First-principles data

* Li₄Cu₃FeO₈ in R-3m: r2SCAN+U electron density of states mass 4.9 m_e, effective density of conduction states at 300 K 2.7e+20 per cm³, distance to the next conduction band of its spin 0.06 eV, hole mass 3.2 m_e, hole density of states mass 6.6 m_e, effective density of valence states at 300 K 4.2e+20 per cm³
* CuInAt₄ in I-4: r2SCAN+rVV10 electron density of states mass 0.19 m_e, effective density of conduction states at 300 K 2.1e+18 per cm³, distance to the next conduction band 1.97 eV, hole mass 1.3 m_e, hole density of states mass 1.8 m_e, effective density of valence states at 300 K 6e+19 per cm³
* RuTa₂(P₂O₇)₃ in P2₁/c: r2SCAN electron density of states mass 3.8 m_e, effective density of conduction states at 300 K 1.8e+20 per cm³, distance to the next conduction band 0.00 eV, hole mass 26 m_e, hole density of states mass 18 m_e, effective density of valence states at 300 K 1.9e+21 per cm³
* Cs₄OsO₄ in I4/m: r2SCAN electron density of states mass 13 m_e, effective density of conduction states at 300 K 1.2e+21 per cm³, distance to the next conduction band of its spin 0.54 eV, hole mass 34 m_e, hole density of states mass 18 m_e, effective density of valence states at 300 K 1.9e+21 per cm³
* K₂Se₅S₄ in P1: r2SCAN+rVV10 electron density of states mass 2.0 m_e, effective density of conduction states at 300 K 7.1e+19 per cm³, distance to the next conduction band 0.08 eV, hole mass 4.6 m_e, hole density of states mass 6.6 m_e, effective density of valence states at 300 K 4.3e+20 per cm³
* HgThF6 in Fm-3m: r2SCAN electron density of states mass 1.1 m_e, effective density of conduction states at 300 K 3.1e+19 per cm³, distance to the next conduction band 2.08 eV, hole mass 1.2 m_e, hole density of states mass 11 m_e, effective density of valence states at 300 K 8.8e+20 per cm³
* GaVO4 in C2/m: r2SCAN electron density of states mass 11 m_e, effective density of conduction states at 300 K 9.7e+20 per cm³, distance to the next conduction band 0.08 eV, hole mass 2.7 m_e, hole density of states mass 5.6 m_e, effective density of valence states at 300 K 3.4e+20 per cm³
* LiMn(HPO₄)₂ in P2₁2₁2: r2SCAN+U electron density of states mass 4.1 m_e, effective density of conduction states at 300 K 2.1e+20 per cm³, distance to the next conduction band of its spin 0.00 eV, distance to the conduction bottom of the other spin 2.22 eV, hole mass 2.1 m_e, hole density of states mass 1.5 m_e
* BaCa₂S₃ in P-3m1: r2SCAN+rVV10 electron density of states mass 1.1 m_e, effective density of conduction states at 300 K 2.9e+19 per cm³, distance to the next conduction band 1.72 eV, hole mass 0.85 m_e, hole density of states mass 0.84 m_e, effective density of valence states at 300 K 1.9e+19 per cm³
* CsTlSeO₄ in I-4: r2SCAN+rVV10 electron density of states mass 5.4 m_e, effective density of conduction states at 300 K 3.2e+20 per cm³, distance to the next conduction band 0.56 eV, hole mass 7.0 m_e, hole density of states mass 14 m_e, effective density of valence states at 300 K 1.3e+21 per cm³
* Cs3RbAu4 in Pmmm: r2SCAN electron density of states mass 0.30 m_e, effective density of conduction states at 300 K 4.1e+18 per cm³, distance to the next conduction band 0.31 eV, hole mass 0.23 m_e, hole density of states mass 0.22 m_e, effective density of valence states at 300 K 2.5e+18 per cm³
* Fr₂Zn₃F₈ in C2/m: r2SCAN electron density of states mass 0.44 m_e, effective density of conduction states at 300 K 7.4e+18 per cm³, distance to the next conduction band 2.23 eV, hole mass 8.4 m_e, hole density of states mass 9.2 m_e, effective density of valence states at 300 K 7e+20 per cm³
* C₁₃H₉BrN₄ in Cc: r2SCAN+rVV10 electron density of states mass 7.2 m_e, effective density of conduction states at 300 K 4.8e+20 per cm³, distance to the next conduction band 0.00 eV, hole mass 2.5 m_e, hole density of states mass 8.1 m_e, effective density of valence states at 300 K 5.7e+20 per cm³
* Rb2AgSrCl5 in Cmc21: r2SCAN+rVV10 electron density of states mass 0.47 m_e, effective density of conduction states at 300 K 8e+18 per cm³, distance to the next conduction band 0.70 eV, hole mass 2.9 m_e, hole density of states mass 4.0 m_e, effective density of valence states at 300 K 2e+20 per cm³
* SmAgS2 in P43212: r2SCAN electron density of states mass 1.1 m_e, effective density of conduction states at 300 K 2.7e+19 per cm³, distance to the next conduction band 0.00 eV, hole mass 1.5 m_e, hole density of states mass 2.8 m_e, effective density of valence states at 300 K 1.2e+20 per cm³
* RbAlF4 in Pmmn: r2SCAN electron density of states mass 0.50 m_e, effective density of conduction states at 300 K 8.9e+18 per cm³, distance to the next conduction band 1.62 eV, hole mass 7.2 m_e, hole density of states mass 7.8 m_e, effective density of valence states at 300 K 5.5e+20 per cm³
* CsNaTlBr₃ in P2₁/m: r2SCAN+rVV10 electron density of states mass 1.7 m_e, effective density of conduction states at 300 K 5.4e+19 per cm³, distance to the next conduction band 0.04 eV, hole mass 3.4 m_e, hole density of states mass 5.7 m_e, effective density of valence states at 300 K 3.4e+20 per cm³
* CaBiO₂At in I4mm: r2SCAN electron density of states mass 0.37 m_e, effective density of conduction states at 300 K 5.6e+18 per cm³, distance to the next conduction band 3.09 eV, hole mass 0.63 m_e, hole density of states mass 4.1 m_e, effective density of valence states at 300 K 2.1e+20 per cm³
* C₄H₁₀N₄O₂ in P-1: r2SCAN+rVV10 electron density of states mass 1.6 m_e, effective density of conduction states at 300 K 5.3e+19 per cm³, distance to the next conduction band 0.28 eV, hole mass 7.0 m_e, hole density of states mass 8.7 m_e, effective density of valence states at 300 K 6.4e+20 per cm³
* C₇H₅ClN₂O in P2₁/c: r2SCAN+rVV10 electron density of states mass 6.8 m_e, effective density of conduction states at 300 K 4.5e+20 per cm³, distance to the next conduction band 0.00 eV, hole mass 3.6 m_e, hole density of states mass 5.0 m_e, effective density of valence states at 300 K 2.8e+20 per cm³
* Ga4V2O9 in P-3c1: r2SCAN+U electron density of states mass 2.5 m_e, effective density of conduction states at 300 K 9.7e+19 per cm³, distance to the next conduction band of its spin 0.00 eV, hole mass 4.2 m_e, hole density of states mass 5.9 m_e, effective density of valence states at 300 K 3.6e+20 per cm³
* K4BaPu3O12 in Im-3m: r2SCAN electron density of states mass 10 m_e, effective density of conduction states at 300 K 8.1e+20 per cm³, distance to the next conduction band of its spin 0.00 eV, distance to the conduction bottom of the other spin 1.08 eV, hole mass 1.4 m_e, hole density of states mass 1.3 m_e
* Cs₂HfIBr₅ in I4mm: r2SCAN+rVV10 electron density of states mass 5.0 m_e, effective density of conduction states at 300 K 2.8e+20 per cm³, distance to the next conduction band 0.00 eV, hole mass 1.2 m_e, hole density of states mass 2.3 m_e, effective density of valence states at 300 K 8.8e+19 per cm³
* K2CdI2F2 in I4/mmm: r2SCAN+rVV10 electron density of states mass 0.44 m_e, effective density of conduction states at 300 K 7.4e+18 per cm³, distance to the next conduction band 2.94 eV, hole mass 2.3 m_e, hole density of states mass 4.4 m_e, effective density of valence states at 300 K 2.3e+20 per cm³